At the PBEsol level, As1 Be1 Na1 in P4/nmm shows a cell volume V (Z = 2) of 102.6 Å³.
At the PET-OMat-S (machine-learned potential) level, PbHgS2 in P3m1 shows a unit-cell volume (4 atoms) of 125.7 Å³ and a volume per atom of 31.42 Å³.
According to PBEsol, NiCu3 in Cmme has a volume of the unit cell (Z = 4) of 178.1 Å³.
According to r2SCAN, Cu2 O11 Ta4 in C2/c has a unit cell volume (Z = 4) of 833.7 Å³ and a volume per atom of 12.26 Å³.